Simulation summary

Task: estimate the PBEsol result for ordered Sn0.5Ge0.5 (P6_3mc, No. 186) (+1% uniaxial strain along [0001], other dimensions held).
Answer: near-Fermi-level density of states (DOS, window half-width ≈ 0.2 eV) 0.044 states/eV per atom, ΔE vs. the undeformed cell 0.996 meV per atom and tension-positive uniaxial stress 1.122 GPa

Task: estimate the r2SCAN result for MgCO3 (P321, No. 150).
Answer: electron mass m* in the basal (ab) plane 1.1 m_0 and conduction-band effective mass along c 1.3 m_0

Q: What does r²SCAN+rVV10 give for C14H12Cl4Sn (C2/c)?
A: The EFG Vzz (Sn) is -38.6 ×10²¹ V/m² and the quadrupole asymmetry parameter for tin is 0.32.

Q: What does r2SCAN give for AuGa3O6 (P2/m, No. 10)?
A: The computed smallest direct band-gap energy Eg,dir is 1.92 eV.

Q: What does r²SCAN+rVV10 give for AgAl5Te8 (F-43m)?
A: The me* is 0.11 m_0.

Task: estimate the r2SCAN result for MnNiP2 (Pmn2_1, No. 31).
Answer: manganese 3d density of states at the Fermi energy per eV per manganese atom 0.76, nickel 3d density of states at the Fermi energy per eV per nickel atom 0.47 and phosphorus 3p density of states at the Fermi energy per eV per phosphorus atom 0.24

Task: estimate the r2SCAN result for brannerite-type ZnV2O6.
Answer: convex hull distance ΔE_hull 5 meV per atom, cohesive energy Ec 5.43 eV per atom and density 4.36 g/cm^3
In the lab, ZnV2O6 (C2) shows a density of 4350 kg/m³.

Task: estimate the HSE06 result for RbNaNbCl6 (P-31c, No. 163).
Answer: highest Nb on-site moment magnitude within atom-centered spheres 0.64 Bohr magnetons

Q: What does r2SCAN give for MgB2C2 (Cmce, No. 64)?
A: The convex hull distance ΔE_hull is 0.0 meV per atom, the cohesive energy Ec is 6.09 eV per atom and the density is 2.44 g/cm^3.

Q: What does r2SCAN give for CaBiVO5 (P-1)?
A: The Bi NQCC (absolute value) is 731 MHz, the highest Bi NQR frequency is 120 MHz, the EFG Vzz (V) is 2.97 ×10²¹ V/m², the quadrupole asymmetry parameter for vanadium is 0.62, the V NQCC (absolute value) is 3.74 MHz and the highest V NQR frequency is 0.768 MHz.

Q: What does MACE-MPA-0 (machine-learned potential) give for BaBi2Se6 (P-31m, No. 162)?
A: The E_form is -0.5 eV per atom.

Q: What does r2SCAN give for Rb2NiCo2S4 (Fmmm)?
A: The Néel temperature is 38 K, the magnetic transition temperature (MFA) is 165 K, the paramagnetic Curie temperature θp is 148 K, the energy span of the magnon dispersion is 150 meV and the maximum spin-wave velocity is 9.5 km/s.

Q: What does r2SCAN give for half-Heusler HoNiSb?
A: The me* is 0.65 m_0.

Q: What does HSE06 give for Sr4MgZnSb4 (Cm, No. 8) (-1.5% biaxial strain in the (001) plane)?
A: The computed lowest direct band-gap energy E_dir is 1.354 eV.

Task: estimate the r²SCAN+rVV10 result for C20H28CoN4O12 (P-1, No. 2).
Answer: EFG Vzz (Co) -15.4 ×10²¹ V/m², quadrupole asymmetry parameter for cobalt 0.60, Co NQCC (absolute value) 156 MHz and highest Co NQR frequency 32.2 MHz

Task: estimate the r²SCAN+rVV10 result for CsSmGeSe4 (P2_12_12_1, No. 19).
Answer: stiffness coefficient c44 9.9 GPa, stiffness coefficient c55 4.8 GPa and stiffness coefficient c66 12.5 GPa